r2SCAN meta-GGA predicts that Fe7Mn6 in R-3m has a lowest formation energy of an A_B + B_A antisite defect pair of 0.33 eV.
r2SCAN meta-GGA gives Al4FeMn3 in P4/mmm (elements: metals) a lowest formation energy of an A_B + B_A antisite defect pair of 0.12 eV.
r²SCAN+rVV10 gives AuPoRb in P63/mmc (elements: metals) (remark: another defect is cheaper) a lowest formation energy of an A_B + B_A antisite defect pair of 2.48 eV.
r²SCAN+rVV10 predicts that Ag3S4V in I-42m (elements: metals) has a lowest formation energy of an A_B + B_A antisite defect pair of 2.69 eV.
r²SCAN+rVV10 gives Fe5Ni in Cmmm a lowest formation energy of an A_B + B_A antisite defect pair of 0.02 eV.